bismuth manganite (R3c, No. 161) by GGA-PBEsol -> net magnetic moment per f.u. 4.0 μ_B
VBa₂I₆ (P2₁/c, No. 14) by r2SCAN+U+rVV10 (remark: the magnetic order is undecided) -> net magnetic moment per f.u. 3.00 μ_B
L12 Ni₃Co by r²SCAN -> net magnetic moment per f.u. 4.1 μ_B
Zn₁₂Mg₃SrTe₁₆ (I-4m2, No. 119) by HSEsol -> net magnetic moment per f.u. 0.00 μ_B
Hf₂Sb₃Te (Cm, No. 8) by r²SCAN -> net magnetic moment per f.u. 0.00 μ_B
Hf₃VS₄Se₄ (P-3m1, No. 164) by PBE+D3(BJ) (remark: another spin order may be lower) -> net magnetic moment per f.u. 1.05 μ_B
alpha-strontium metatantalate by HSE -> net magnetic moment per f.u. 0.00 μ_B
Sm3TmO6 (Ia-3) by r2SCAN+rVV10 (remark: 4f moments left out) -> net magnetic moment per f.u. 0.00 μ_B
EuCd2Sb2 (P-3m1) by r²SCAN -> net magnetic moment per f.u. 6.98 μ_B
FeCaN₂ (Fdd2, No. 43) by r²SCAN -> net magnetic moment per f.u. 0.00 μ_B
wolframite-type indium vanadate by r²SCAN -> net magnetic moment per f.u. 0.00 μ_B
WMoAs4Te4 (Pmma) by optB86b-vdW -> net magnetic moment per f.u. 0.00 μ_B
GaCuI₂ (P-3m1, No. 164) by HSE06+D3 -> net magnetic moment per f.u. 0.00 μ_B
Cr₅W₃ (Amm2, No. 38) by GGA-PBEsol -> net magnetic moment per f.u. 0.00 μ_B
Co₄Fe₅Ge (C2/m, No. 12) by r²SCAN -> net magnetic moment per f.u. 20.66 μ_B
In₃Ni₂Co (P4/mmm, No. 123) by LAK (remark: another spin order may be lower) -> net magnetic moment per f.u. 1.62 μ_B